Computed values

At the DFT (r2SCAN) level, orthorhombic SnPbSeTe (Pmm2, #25) shows a unit cell volume of 128.7 Å³ and a number of formula units Z of 1. According to rev-vdW-DF2, monoclinic AlGa3Te3Se (Cm, #8) has a unit cell volume of 468.9 Å³ and a number of atoms in the cell of 16. According to PBE+U, LiV2Bi3O8 (Cm) has a unit cell volume (Z = 2) of 428.4 Å³. According to PBE+SOC, delta-niobium nitride has a unit cell volume (8 atoms) of 88.31 Å³.